Computed values

With r2SCAN, we obtain for CdMnO2 (C2/m) a total magnetic moment of 0.00 μB per formula unit.